Simulation summary

When Gd2CoSi2 (C2/m) is calculated with DFT-r2SCAN, the E_above_hull is 33 meV/atom, the energy of cohesion is 5.14 eV atom⁻¹, the DOS at EF is 0.58 per eV per atom, the band value of the electronic specific heat coefficient is 6.85 mJ/(mol K²) and the D_calc is 7.38 g/cc. When rhombohedral Sc2C (No. 166) is calculated with DFT-PBEsol, the lowest optical phonon frequency at Γ (imaginary shown as negative) is 212.3 cm-1, the mean linear thermal expansivity at 300 K is 6.461 10⁻⁶/K, the Gruneisen gamma at 300 K is 0.764, the constant-pressure heat capacity at 300 K is 63.75 J/(mol K) and the 298.15 K entropy is 62.64 J/(mol K). When trigonal V5Tl3O14 (No. 157) is calculated with DFT-r2SCAN, the heat capacity Cv at 50 K is 134 J/(mol K), the heat capacity Cv at 100 K is 222 J/(mol K), the heat capacity Cv at 200 K is 348 J/(mol K), the heat capacity Cv at 298 K is 416 J/(mol K), the heat capacity Cv at 600 K is 502 J/(mol K) and the heat capacity Cv at 1000 K is 530 J/(mol K). When monoclinic Ba2Se3 (No. 12) is calculated with r2SCAN+rVV10, the vibrational contribution to the entropy at 50 K is 46.5 J/(mol K), the vibrational contribution to the entropy at 100 K is 107.0 J/(mol K), the vibrational contribution to the entropy at 200 K is 185.0 J/(mol K), the vibrational contribution to the entropy at 298 K is 233.0 J/(mol K), the vibrational contribution to the entropy at 600 K is 319.5 J/(mol K) and the vibrational contribution to the entropy at 1000 K is 383.0 J/(mol K). We ran r2SCAN+U on Mg14ZnNiO16 (Pmmm) and found that its heat capacity Cv at 50 K is 19 J/(mol K), its heat capacity Cv at 100 K is 144 J/(mol K), its heat capacity Cv at 200 K is 438 J/(mol K), its heat capacity Cv at 298 K is 595 J/(mol K), its heat capacity Cv at 600 K is 739 J/(mol K) and its heat capacity Cv at 1000 K is 774 J/(mol K). When RuCo2NiAl2 (P3m1) (at 5 GPa) is calculated with PBEsol+DMFT, the γ is 31.980 mJ/(mol K²). When rhombohedral GaZn2Au4Mg (No. 166) is calculated with DFT-r2SCAN, the E_above_hull is 60 meV/atom, the energy of cohesion is 2.92 eV atom⁻¹, the DOS at EF is 0.24 per eV per atom, the band value of the electronic specific heat coefficient is 4.56 mJ/(mol K²), the D_calc is 12.89 g/cc and the spin-orbit-corrected formation energy per atom is -0.281 eV atom⁻¹. We ran DFT-r2SCAN on FeRh3Al2 (P4/mmm) and found that its E_above_hull is 15 meV/atom, its energy of cohesion is 5.55 eV atom⁻¹, its DOS at EF is 0.32 per eV per atom, its band value of the electronic specific heat coefficient is 4.56 mJ/(mol K²) and its D_calc is 8.73 g/cc. We ran PBEsol+DMFT on TiAuZnSn (Pmmm) and found that its γ is 5.080 mJ/(mol K²). When YScRu3Ni (R3m) is calculated with PBEsol+DMFT, the γ is 10.092 mJ/(mol K²). When monoclinic Au2Ba4O (No. 11) is calculated with DFT-r2SCAN, the E_above_hull is 33 meV/atom, the energy of cohesion is 3.77 eV atom⁻¹, the DOS at EF is 0.54 per eV per atom, the band value of the electronic specific heat coefficient is 8.89 mJ/(mol K²), the D_calc is 6.04 g/cc and the spin-orbit-corrected formation energy per atom is -1.221 eV atom⁻¹. We ran DFT-r2SCAN on hexagonal Au2Nb (No. 191) and found that its vibrational contribution to the entropy at 50 K is 15.6 J/(mol K), its vibrational contribution to the entropy at 100 K is 46.2 J/(mol K), its vibrational contribution to the entropy at 200 K is 90.3 J/(mol K), its vibrational contribution to the entropy at 298 K is 118.8 J/(mol K), its vibrational contribution to the entropy at 600 K is 170.1 J/(mol K) and its vibrational contribution to the entropy at 1000 K is 208.2 J/(mol K). When cubic Fe3V (No. 221) (+0.5% uniaxial strain along [111]) is calculated with PBEsol+DMFT, the γ is 47.32 mJ/(mol K²). We ran r2SCAN+U on tetragonal CrPtSbO6 (No. 102) and found that its vibrational contribution to the entropy at 50 K is 5.4 J/(mol K), its vibrational contribution to the entropy at 100 K is 27.9 J/(mol K), its vibrational contribution to the entropy at 200 K is 87.3 J/(mol K), its vibrational contribution to the entropy at 298 K is 142.2 J/(mol K), its vibrational contribution to the entropy at 600 K is 270.9 J/(mol K) and its vibrational contribution to the entropy at 1000 K is 378.0 J/(mol K). We ran PBEsol+DMFT on rhombohedral Ni4Pt3 (No. 146) and found that its γ is 65.443 mJ/(mol K²). When hexagonal ZnPtZr (No. 189) is calculated with DFT-r2SCAN, the E_above_hull is 12 meV/atom, the energy of cohesion is 5.18 eV atom⁻¹, the DOS at EF is 0.54 per eV per atom, the band value of the electronic specific heat coefficient is 3.84 mJ/(mol K²), the D_calc is 11.2 g/cc and the spin-orbit-corrected formation energy per atom is -0.899 eV atom⁻¹. When Sr2AlGeP (P21/m) is calculated with r2SCAN+rVV10, the vibrational contribution to the entropy at 50 K is 22.5 J/(mol K), the vibrational contribution to the entropy at 100 K is 65.0 J/(mol K), the vibrational contribution to the entropy at 200 K is 131.0 J/(mol K), the vibrational contribution to the entropy at 298 K is 175.5 J/(mol K), the vibrational contribution to the entropy at 600 K is 259.5 J/(mol K) and the vibrational contribution to the entropy at 1000 K is 322.5 J/(mol K). When monoclinic AuBaGeTe3 (No. 11) is calculated with r2SCAN+rVV10, the E_above_hull is 138 meV/atom, the energy of cohesion is 3.58 eV atom⁻¹, the DOS at EF is 0.55 per eV per atom, the band value of the electronic specific heat coefficient is 7.74 mJ/(mol K²), the D_calc is 7.04 g/cc and the spin-orbit-corrected formation energy per atom is -0.645 eV atom⁻¹. When tetragonal Au7AgSr2 (No. 115) is calculated with DFT-r2SCAN, the E_above_hull is 51 meV/atom, the energy of cohesion is 3.52 eV atom⁻¹, the DOS at EF is 0.39 per eV per atom, the band value of the electronic specific heat coefficient is 9.2 mJ/(mol K²), the D_calc is 12.22 g/cc and the spin-orbit-corrected formation energy per atom is -0.477 eV atom⁻¹. When NiAl (Pmmn) is calculated with DFT-PBEsol, the lowest optical phonon frequency at Γ (imaginary shown as negative) is 69.53 cm-1, the mean linear thermal expansivity at 300 K is 11.21 10⁻⁶/K, the Gruneisen gamma at 300 K is 1.781, the constant-pressure heat capacity at 300 K is 45.70 J/(mol K) and the 298.15 K entropy is 51.22 J/(mol K). As measured, NiAl (CsCl type, Pm-3m) has a standard entropy of 12.93 cal/(mol K) (298 K). As measured, NiAl (Pm-3m) has a linear thermal expansion coefficient of 14.5 10⁻⁶/K (mean up to 600 C) and a heat capacity of 10.984 cal/(mol K) (298 K). We ran DFT-r2SCAN on orthorhombic ReV2Si (No. 40) and found that its E_above_hull is 0.0 meV/atom, its energy of cohesion is 5.98 eV atom⁻¹, its DOS at EF is 0.50 per eV per atom, its band value of the electronic specific heat coefficient is 4.76 mJ/(mol K²), its D_calc is 10.1 g/cc and its spin-orbit-corrected formation energy per atom is -0.574 eV atom⁻¹. When tetragonal Ga2CuIr4Fe (No. 123) is calculated with DFT-r2SCAN, the E_above_hull is 13 meV/atom, the energy of cohesion is 5.62 eV atom⁻¹, the DOS at EF is 0.39 per eV per atom, the band value of the electronic specific heat coefficient is 7.28 mJ/(mol K²), the D_calc is 15.84 g/cc and the spin-orbit-corrected formation energy per atom is -0.262 eV atom⁻¹. We ran r2SCAN, quasi-harmonic to first order, at constant pressure, with the electrons' part, if any on hexagonal Ru7B3 (No. 186) and found that its Cp(300 K) from r2SCAN is 219 J/(mol K). When tetragonal Sn4In2NiSr2 (No. 139) is calculated with DFT-r2SCAN, the E_above_hull is 113 meV/atom, the energy of cohesion is 3.26 eV atom⁻¹, the DOS at EF is 0.43 per eV per atom, the band value of the electronic specific heat coefficient is 9.09 mJ/(mol K²), the D_calc is 6.63 g/cc and the spin-orbit-corrected formation energy per atom is -0.366 eV atom⁻¹.